Compound & Symmetry & System & Functional & Result \\
\hline
cubic intermetallic Sc$_{12}$Co$_6$Pt & Im$\bar{3}$ & - & r2SCAN & electron count per formula unit in the interstitial region 1.17 \\
cubic lanthanum indium carbide (La$_6$In$_2$C) & Fm$\bar{3}$m & under 6 GPa & r2SCAN & near-Fermi-level density of states (DOS, window half-width ≈ 0.2 eV) 0.891 states/eV per atom \\
orthorhombic intermetallic Co$_8$NiPd & Pmmn & 2/2 superlattice & MACE-MPA-0 (machine-learned potential) & Hill shear modulus 98.10 GPa; modulus of elasticity (Hill average) 251.7 GPa; Hill-averaged Poisson ratio 0.283; longitudinal sound velocity v$_l$ (polycrystalline) 5.926 km s⁻¹; v$_t$ (polycrystal) 3.260 km s⁻¹; θ$_D$^el 480.0 K \\
hexagonal YHCl$_2$ & P6$_3$/mmc & - & HSE06 & calculated monolayer band gap 5.69 eV \\